Calculated properties

crystal, symmetry, method, imaginary part of the interband dielectric function at 0.5 eV, imaginary part of the interband dielectric function at 0.75 eV, imaginary part of the interband dielectric function at 1 eV, imaginary part of the interband dielectric function at 1.25 eV, imaginary part of the interband dielectric function at 1.5 eV, imaginary part of the interband dielectric function at 2 eV
CaAgGa2Al2, P-3m1, r²SCAN, 32, 25, 22, 21, 30, 29